First-principles data

r²SCAN+rVV10 predicts that Ba₂(C₂O₄)₂·7H₂O [No. 15] has an avg. Bader vol. (Ba) of 23.7 Å^3, an avg. Bader vol. (H) of 1.8 Å^3, an avg. Bader vol. (C) of 5.1 Å^3 and an avg. Bader vol. (O) of 16.5 Å^3.
DFT-r2SCAN gives CaMgAgZn [No. 216] an avg. Bader vol. (Ca) of 13.7 Å^3, an avg. Bader vol. (Mg) of 8.4 Å^3, an avg. Bader vol. (Ag) of 33.0 Å^3 and an avg. Bader vol. (Zn) of 29.7 Å^3.
DFT-r2SCAN gives Mg₆AgAu [No. 187] an avg. Bader vol. (Mg) of 8.4 Å^3, an avg. Bader vol. (Ag) of 52.3 Å^3 and an avg. Bader vol. (Au) of 52.1 Å^3.
r²SCAN+rVV10 gives Rb₃InPu₃S₈ [No. 166] an avg. Bader vol. (Rb) of 28.2 Å^3, an avg. Bader vol. (In) of 15.7 Å^3, an avg. Bader vol. (Pu) of 20.0 Å^3 and an avg. Bader vol. (S) of 32.3 Å^3.
DFT-r2SCAN gives Mg₃In₃Sn₂ [No. 47] an avg. Bader vol. (Mg) of 8.2 Å^3, an avg. Bader vol. (In) of 30.4 Å^3 and an avg. Bader vol. (Sn) of 37.9 Å^3.
DFT-r2SCAN predicts that CuAg₂Zn₈ [No. 12] has an avg. Bader vol. (Cu) of 13.5 Å^3, an avg. Bader vol. (Ag) of 17.5 Å^3 and an avg. Bader vol. (Zn) of 13.5 Å^3.
DFT-r2SCAN predicts that TlBa₇(BO₃)₆ [No. 148] has an avg. Bader vol. (Tl) of 15.9 Å^3, an avg. Bader vol. (Ba) of 24.1 Å^3, an avg. Bader vol. (B) of 1.7 Å^3 and an avg. Bader vol. (O) of 16.2 Å^3.
DFT-r2SCAN predicts that La₁₂Co₆In [No. 204] has an avg. Bader vol. (La) of 28.4 Å^3, an avg. Bader vol. (Co) of 22.6 Å^3 and an avg. Bader vol. (In) of 46.3 Å^3.
r²SCAN+U gives Rb₂Ni₂PoO₆ [No. 12] an avg. Bader vol. (Rb) of 22.9 Å^3, an avg. Bader vol. (Ni) of 9.4 Å^3, an avg. Bader vol. (Po) of 12.2 Å^3 and an avg. Bader vol. (O) of 14.3 Å^3.
DFT-r2SCAN predicts that Pd₄AgBi [No. 12] has an avg. Bader vol. (Pd) of 16.6 Å^3, an avg. Bader vol. (Ag) of 15.7 Å^3 and an avg. Bader vol. (Bi) of 18.9 Å^3.
r²SCAN+U gives Ba₂LaCu₂CoO₇ [No. 47] an avg. Bader vol. (Ba) of 22.2 Å^3, an avg. Bader vol. (La) of 17.0 Å^3, an avg. Bader vol. (Cu) of 10.0 Å^3, an avg. Bader vol. (Co) of 12.4 Å^3 and an avg. Bader vol. (O) of 12.5 Å^3.
r²SCAN+rVV10 gives C₁₈H₁₈AuN₆NaO₂S₆ [No. 2] an avg. Bader vol. (S) of 26.0 Å^3.
DFT-r2SCAN gives Sr₄O(SeO₃)Se₂ [No. 6] an avg. Bader vol. (Sr) of 19.6 Å^3, an avg. Bader vol. (O) of 17.1 Å^3 and an avg. Bader vol. (Se) of 32.3 Å^3.
r²SCAN+U gives cubic perovskite rubidium trichloromanganate an avg. Bader vol. (Rb) of 28.1 Å^3, an avg. Bader vol. (Mn) of 11.2 Å^3 and an avg. Bader vol. (Cl) of 30.4 Å^3.
DFT-r2SCAN predicts that Zr₄Ga₅Al [No. 83] has an avg. Bader vol. (Zr) of 16.0 Å^3, an avg. Bader vol. (Ga) of 20.3 Å^3 and an avg. Bader vol. (Al) of 18.4 Å^3.
DFT-r2SCAN gives Cu₂ZnSi [No. 166] an avg. Bader vol. (Cu) of 12.0 Å^3, an avg. Bader vol. (Zn) of 12.8 Å^3 and an avg. Bader vol. (Si) of 12.8 Å^3.
DFT-r2SCAN predicts that La8CoRhPd2 [P2/m] has an avg. Bader vol. (La) of 29.8 Å^3, an avg. Bader vol. (Co) of 28.4 Å^3, an avg. Bader vol. (Rh) of 35.6 Å^3 and an avg. Bader vol. (Pd) of 37.8 Å^3.
r²SCAN+rVV10 predicts that La2AlSb4 [P-4m2] has an avg. Bader vol. (La) of 23.6 Å^3, an avg. Bader vol. (Al) of 11.3 Å^3 and an avg. Bader vol. (Sb) of 36.7 Å^3.
r²SCAN+rVV10 gives bromine(V) fluoride (BrF₅) [No. 36] an avg. Bader vol. (Br) of 10.9 Å^3 and an avg. Bader vol. (F) of 14.9 Å^3.
DFT-r2SCAN gives Ce2IrPdGe4 [Amm2] an avg. Bader vol. (Ce) of 21.4 Å^3, an avg. Bader vol. (Ir) of 22.6 Å^3, an avg. Bader vol. (Pd) of 20.0 Å^3 and an avg. Bader vol. (Ge) of 19.6 Å^3.
DFT-r2SCAN predicts that Ca₂LaCo₄Ga₂ [No. 12] has an avg. Bader vol. (Ca) of 14.6 Å^3, an avg. Bader vol. (La) of 24.9 Å^3, an avg. Bader vol. (Co) of 19.1 Å^3 and an avg. Bader vol. (Ga) of 21.7 Å^3.
r²SCAN+rVV10 predicts that K₂CuBr₅ [No. 107] has an avg. Bader vol. (K) of 22.0 Å^3, an avg. Bader vol. (Cu) of 12.7 Å^3 and an avg. Bader vol. (Br) of 35.8 Å^3.
DFT-r2SCAN predicts that FePd12Cu3 [P4/mmm] has an avg. Bader vol. (Fe) of 10.5 Å^3, an avg. Bader vol. (Pd) of 15.3 Å^3 and an avg. Bader vol. (Cu) of 11.2 Å^3.
DFT-r2SCAN predicts that Ba2Zn5Sn3 [Ibam] has an avg. Bader vol. (Ba) of 27.2 Å^3, an avg. Bader vol. (Zn) of 19.9 Å^3 and an avg. Bader vol. (Sn) of 30.5 Å^3.
r²SCAN+rVV10 predicts that Rb₂NaBiCl₆ [No. 14] has an avg. Bader vol. (Rb) of 28.4 Å^3, an avg. Bader vol. (Na) of 8.9 Å^3, an avg. Bader vol. (Bi) of 19.8 Å^3 and an avg. Bader vol. (Cl) of 35.0 Å^3.
DFT-r2SCAN predicts that Sc₃ZrCo [No. 12] has an avg. Bader vol. (Sc) of 14.5 Å^3, an avg. Bader vol. (Zr) of 33.4 Å^3 and an avg. Bader vol. (Co) of 27.1 Å^3.
DFT-r2SCAN predicts that K₂SiH₂F₄ [No. 12] has an avg. Bader vol. (K) of 18.5 Å^3, an avg. Bader vol. (Si) of 2.9 Å^3, an avg. Bader vol. (H) of 10.4 Å^3 and an avg. Bader vol. (F) of 14.3 Å^3.
DFT-r2SCAN gives AcSnF7 [P21] an avg. Bader vol. (Ac) of 21.4 Å^3, an avg. Bader vol. (Sn) of 9.2 Å^3 and an avg. Bader vol. (F) of 16.7 Å^3.
DFT-r2SCAN predicts that NbNi₂P₂ [No. 164] has an avg. Bader vol. (Nb) of 13.2 Å^3, an avg. Bader vol. (Ni) of 11.1 Å^3 and an avg. Bader vol. (P) of 15.9 Å^3.
DFT-r2SCAN gives Ca4Au5Ge2 [P2/m] an avg. Bader vol. (Ca) of 13.7 Å^3, an avg. Bader vol. (Au) of 28.9 Å^3 and an avg. Bader vol. (Ge) of 24.3 Å^3.
r²SCAN+rVV10 gives Rb₁₀Te₄Se [No. 87] an avg. Bader vol. (Rb) of 32.9 Å^3, an avg. Bader vol. (Te) of 69.2 Å^3 and an avg. Bader vol. (Se) of 56.0 Å^3.
DFT-r2SCAN predicts that Nb₁₂InSb₃ [No. 47] has an avg. Bader vol. (Nb) of 17.1 Å^3, an avg. Bader vol. (In) of 20.7 Å^3 and an avg. Bader vol. (Sb) of 23.3 Å^3.